Computed values

[r2SCAN] thulium nickel borocarbide in I4/mmm: states at the Fermi level per eV per atom of its element (Tm 5d) = 0.54, states at the Fermi level per eV per atom of its element (Ni 3d) = 0.80, states at the Fermi level per eV per atom of its element (B 2p) = 0.27, states at the Fermi level per eV per atom of its element (C 2p) = 0.12
[r2SCAN+rVV10] HfSe4Sr2 in Pbam: formation energy = -1.99 eV per atom
[HISS] Cl6CsIn2Y in R3: hole mass (harmonic mean over directions) = 1.567 m_e, elastic constant C11 = 18.25 GPa, elastic constant C12 = 16.87 GPa, elastic constant C13 = 9.04 GPa, elastic constant C33 = 11.77 GPa, elastic constant C44 = 4.39 GPa
[r2SCAN] PbSb2O6-type CaSb2O6 in P-31m, at 600 K: cubic forces at classical thermal displacements percent of harmonic = 18, four phonon percent of heat carrying phonons scattering = 9, tunnelling percent of conductivity = 6
[r2SCAN] BaN4NiZr2 in Cmcm: mean Bader charge (Ba) = 1.37 e, mean Bader charge (Ni) = 0.77 e, mean Bader charge (Zr) = 2.30 e, mean Bader charge (N) = -1.69 e
[r2SCAN+rVV10] IO3RbU in P21/m: mean Bader charge (Rb) = 0.88 e, mean Bader charge (U) = 2.91 e, mean Bader charge (O) = -1.06 e, mean Bader charge (I) = -0.61 e
[rev-vdW-DF2] barium calcium tungsten oxide in C2/m, [001] axis strained uniaxially by +2%: energy relative to the unstrained cell = 3.158 meV/atom, uniaxial stress, positive in tension = 3.043 GPa
[LDA] CdKP in P-6m2: lowest optical phonon at the zone centre (negative if imaginary) = 87.46 cm⁻¹
[HSE06 + spin-orbit coupling] strontium tungsten oxide in P4/nbm, valence-band holes: Seebeck coefficient at 900 K (doping 1e+18 per cm³) = 874 μV/K, Seebeck coefficient at 900 K (doping 1e+19 per cm³) = 676 μV/K, Seebeck coefficient at 900 K (doping 1e+20 per cm³) = 477 μV/K, Seebeck coefficient at 900 K (doping 1e+21 per cm³) = 277 μV/K
[r2SCAN] Ga2HfSi4Ti3 in Cm: formation energy = -0.53 eV per atom
[r2SCAN] La2Pd9Sn4 in P-3m1: plasma frequency = 4.13 eV, rms Fermi velocity = 5.18 ×10⁵ m/s, resistivity times mean free path = 16.0 ×10⁻¹⁶ Ω m², lowest plasma frequency = 2.49 eV, highest plasma frequency = 4.74 eV, resistivity times mean free path along best axis = 12.5 ×10⁻¹⁶ Ω m²
[r2SCAN] TaC on H-terminated diamond(110): interface energy = 1.59 J/m²